Calculated properties

formula & symmetry & system & theory & remark & result \\
\hline
cubic Mg₂HgGe & Fm-3m, cubic & - & r²SCAN & - & K0 61 GPa \\
Ir₃Si(110) [I4/mcm] deposited on Bi₂Se₃O₁₀(100) [C2/c] & - & - & r²SCAN+rVV10 & - & shortest interatomic distance across the interface 2.02 angstrom; interface dipole potential step ΔV -1.65 eV \\
tetragonal Na₃TaS₄ (sodium tetrathiotantalate) & P-42₁c, tetragonal & - & r²SCANh & - & calculated band gap 3.2 eV \\
monoclinic LaSc₂Co & C2/m, monoclinic & - & r²SCAN & - & E_f 0.0 eV per atom \\
cubic HfNb₃C₄ & Pm-3m, cubic & - & r²SCAN & - & interband imaginary permittivity ε″ at 0.5 eV 37; interband imaginary permittivity ε″ at 0.75 eV 15; interband imaginary permittivity ε″ at 1 eV 12; interband imaginary permittivity ε″ at 1.25 eV 9.1; interband imaginary permittivity ε″ at 1.5 eV 8.5; interband imaginary permittivity ε″ at 2 eV 8.9 \\
tetragonal YCoSi₃ & I4mm, tetragonal & - & r²SCAN & - & electric field gradient (EFG) Vzz at yttrium nuclei 2.18 ×10²¹ V/m²; (Vxx − Vyy)/Vzz at the Y site 0.00; electric field gradient (EFG) Vzz at cobalt nuclei -1.58 ×10²¹ V/m²; (Vxx − Vyy)/Vzz at the Co site 0.00; modulus of the cobalt nuclear quadrupole coupling e²Qq/h 16.0 MHz; max. NQR freq. (Co) 3.43 MHz \\
a-As–Te–Se (26 at.% As, 28 at.% Te and 46 at.% Se) & - & - & r²SCAN+rVV10 & a learned potential made the glass; this method failed its lab check; its conductivities tend to be low & vibrational thermal conductivity at 100 K in the Allen–Feldman model 0.131 W/(m·K); vibrational thermal conductivity at 150 K in the Allen–Feldman model 0.137 W/(m·K); vibrational thermal conductivity at 200 K in the Allen–Feldman model 0.139 W/(m·K); vibrational thermal conductivity at 250 K in the Allen–Feldman model 0.140 W/(m·K); vibrational thermal conductivity at 400 K in the Allen–Feldman model 0.141 W/(m·K); vibrational thermal conductivity at 500 K in the Allen–Feldman model 0.142 W/(m·K) \\
CaZrO₃(010) [Pnma] deposited on Cu(100) [Fm-3m] & - & - & r²SCAN+rVV10 & this method missed its lab check & out-of-plane static permittivity of the film's bulk crystal 49.4; high-frequency relative permittivity ε∞ of the film's bulk crystal along the interface normal 4.23 \\
monoclinic LiTlCl₄ & C2/m, monoclinic & - & HSE06+D3(BJ) & - & mean atomic volume 23 Å^3/atom \\
monoclinic NiVSe₂ & P2₁/m, monoclinic & - & r²SCAN & - & ρλ along the worst axis 77.6 ×10⁻¹⁶ Ω m²; spin polarization of the current 29 % \\
hexagonal TiTa₄Se₂S₆ & P6₃/mmc, hexagonal & double counting: fixed, bands: r2scan, kelvin: 600 & r²SCAN+DMFT at 600 K with a fixed double counting, paramagnetic & - & paramagnetic DMFT band gap 0.0 eV \\
triclinic SrZnSn(PO₄)₂ & P-1, triclinic & substitutional In on the Sn site, at the allowed chemical potentials that minimize its formation energy & r²SCAN with HSE06 band edges & - & defect formation energy at mid-gap 0.80 eV \\
P-6m2 TaN(10-10) on I4/mmm Ba2SnO4(001) & - & - & r²SCAN+rVV10 & - & shortest interatomic distance across the interface 2.40 angstrom; interface dipole potential step ΔV 3.64 eV \\
orthorhombic Pd₃Bi & Pmma, orthorhombic & substitutional Si on the Bi site (site 2 of 2), substitution level 1/8 & GGA-PBEsol & - & DOS within ~0.4 eV of EF 0.577 states/eV per atom \\
Heusler Ru₂MnSn & - & (1 1 1) surface plane, half a layer of Mn termination above Ru & r²SCAN & - & isotropic part of the surface stress tensor (positive for tension) 0.4 N/m \\
rhombohedral Mg₂CdHg₄Te₇ & R3m, rhombohedral & - & GGA-PBEsol & - & mean atomic volume 34 Å^3/atom \\